Simulation summary

- IrMoNb2O8 (space group Imm2): PET-OMat-S (machine-learned potential) cell volume (Z = 2) 291.0 Å³
- Al3InN2P2 (space group P3m1): PET-MAD-S 1.6 (machine-learned potential) volume of the unit cell 127.5 Å³, number of formula units Z 1
- Y3ScO6 (space group R3): SevenNet-l3i5 (machine-learned potential) volume of the conventional unit cell (hexagonal axes) 423.1 Å³, number of formula units Z 3
- Ni4CaO8 (space group R-3m): SevenNet-0 (machine-learned potential) volume of the unit cell (hexagonal axes) 478.1 Å³, number of atoms in the cell 39
- ZnPdRhY (space group F-43m): DFT-r2SCAN cell volume (Z = 4) 271.4 Å³, volume per atom 16.96 Å³
- Zr3Si (space group P42/n): DFT-r2SCAN volume of the conventional unit cell 661.4 Å³, number of formula units Z 8
- strontium monosilicide (SrSi) (space group Cmcm): DFT-r2SCAN cell volume (Z = 4) 221.5 Å³
- strontium ferrate(IV) (SrFeO3) (space group R-3m): r2SCAN+U conventional cell volume (hexagonal axes, Z = 12) 721.2 Å³
- Ag4Al (space group Cmmm): GAM unit cell volume (Z = 2) 200.9 Å³
- Fe2PtNi (space group Pmmm): PET-OMat-S (machine-learned potential) unit cell volume (4 atoms) 50.66 Å³
- CrSiS3 (space group C2/m): r2SCAN+rVV10 volume of the conventional unit cell (Z = 4) 378.0 Å³, volume per atom 18.90 Å³
- zirconium titanate (ZrTiO4) (space group Pmmn): DFT-r2SCAN unit-cell volume (12 atoms) 126.9 Å³
- SnF2Br2 (space group Cmmm): CHGNet 0.3.0+D3(BJ) (machine-learned potential) volume of the unit cell 299.4 Å³, number of formula units Z 2, volume per atom 29.94 Å³
- SnPb2STeSe (space group Cmcm): DFT-HSE06 unit cell volume (24 atoms) 722.4 Å³
- K2HfB2O6 (space group P-3m1): DFT-r2SCAN cell volume V (11 atoms) 152.5 Å³
- CdZnSeTe (space group R3m): DFT-PBE unit-cell volume (hexagonal axes, 12 atoms) 355.1 Å³, volume per atom 29.59 Å³
- Fe2OCl4 (space group C2/m): DFT-r2SCAN unit-cell volume (Z = 2) 378.1 Å³
- Sn4PbS5 (space group I4/mmm): PET-OMAD-S (machine-learned potential) unit cell volume (20 atoms) 480.8 Å³
- Al3GaN4 (space group I-42m): DFT-PBEsol unit cell volume 171.1 Å³, number of formula units Z 2
- β-MoB (space group Cmcm): DFT-r2SCAN unit cell volume (Z = 4) 82.48 Å³
- Cs2NaTaO4 (space group P21/m): DFT-r2SCAN unit cell volume 334.6 Å³, number of formula units Z 2
- Pd2As (space group Cmc21): DFT-r2SCAN volume of the unit cell 377.3 Å³, number of formula units Z 8, volume per atom 15.72 Å³
- D022 TaNi3 (space group I4/mmm): DFT-r2SCAN volume of the conventional unit cell (8 atoms) 96.08 Å³
- Co3NiRu2Ta2 (space group C2/m): HISS+SOC unit-cell volume (16 atoms) 204.4 Å³, volume per atom 12.77 Å³
- SnPbO2Se (space group P4/mmm): DFT-PBE unit cell volume (5 atoms) 94.27 Å³, volume per atom 18.85 Å³
- SnNbTe3Se (space group Pm): r2SCAN+D3(BJ) volume of the conventional unit cell (Z = 1) 175.8 Å³
- Cr7Ir (space group I4/mmm): r2SCAN+rVV10 (remark: doubtful) unit-cell volume (Z = 2) 208.9 Å³, volume per atom 13.06 Å³
- Ga2GeO5 (space group P2/m): DFT-r2SCAN volume of the unit cell 335.0 Å³, number of atoms in the cell 32, volume per atom 10.47 Å³
- Tl8TeSe3 (space group R-3m): DFT-PBE unit cell volume (hexagonal axes, 36 atoms) 1454 Å³
- MgAgAlTe3 (space group Cm): DFT-PBEsol cell volume V (12 atoms) 373.5 Å³, volume per atom 31.13 Å³
- SrSeO4 (space group Pbcn): DFT-r2SCAN cell volume (24 atoms) 334.3 Å³, volume per atom 13.93 Å³
- W4NbZr (space group F-43m): PET-OMAD-S (machine-learned potential) unit cell volume 422.7 Å³, number of atoms in the cell 24